Calculated properties

1. TaTi2 in Fd-3m: rMS-RPBEl (remark: another spin order may be lower) magnetic moment 2.10 μB per formula unit